crystal; space group; theory; result; measured
iron diantimonide (FeSb2); Pnnm; r²SCAN; "energy above hull 74 meV/atom; cohesive energy 3.18 eV/atom; states at Fermi level 0.17 per eV per atom; unenhanced Sommerfeld coefficient 1.23 mJ/(mol K²); density 7.87 g/cm³; formation energy with spin-orbit coupling 0.076 eV/atom"; density = 8.27 g/cm³ (marcasite, from X-ray cell), formation enthalpy = -15.1 kJ/mol (298 K)
AlZnCa3; Cmcm; r²SCAN; "energy above hull 41 meV/atom; cohesive energy 2.46 eV/atom; states at Fermi level 0.58 per eV per atom; unenhanced Sommerfeld coefficient 6.85 mJ/(mol K²); density 2.46 g/cm³"; -
Al5RhSc; P4/mmm; r²SCAN; "energy above hull 0.0 meV/atom; cohesive energy 4.59 eV/atom; states at Fermi level 0.30 per eV per atom; unenhanced Sommerfeld coefficient 4.90 mJ/(mol K²); density 3.98 g/cm³"; -
Mn4LaP12; Im-3; r²SCAN; "energy above hull 63 meV/atom; cohesive energy 3.88 eV/atom; states at Fermi level 0.28 per eV per atom; unenhanced Sommerfeld coefficient 11.2 mJ/(mol K²); density 4.78 g/cm³"; -
Ni12LaB6; Cmc21; r²SCAN; "energy above hull 0.0 meV/atom; cohesive energy 5.51 eV/atom; states at Fermi level 0.43 per eV per atom; unenhanced Sommerfeld coefficient 19.2 mJ/(mol K²); density 7.81 g/cm³"; Ni12LaB6 (phase not stated): Sommerfeld coefficient = 33.2 mJ/(mol K²)
AuAg4Pd3; Immm; r²SCAN; "energy above hull 46 meV/atom; cohesive energy 3.45 eV/atom; states at Fermi level 0.30 per eV per atom; unenhanced Sommerfeld coefficient 5.60 mJ/(mol K²); density 11.98 g/cm³; formation energy with spin-orbit coupling -0.053 eV/atom"; -
ZrScY2O; P4/mmm; r²SCAN; "energy above hull 143 meV/atom; cohesive energy 5.31 eV/atom; states at Fermi level 0.68 per eV per atom; unenhanced Sommerfeld coefficient 8.00 mJ/(mol K²); density 5.08 g/cm³"; -
Y2MgPt2; P4/mbm; r²SCAN; "energy above hull 42 meV/atom; cohesive energy 5.37 eV/atom; states at Fermi level 0.63 per eV per atom; unenhanced Sommerfeld coefficient 7.45 mJ/(mol K²); density 8.92 g/cm³; formation energy with spin-orbit coupling -1.081 eV/atom"; -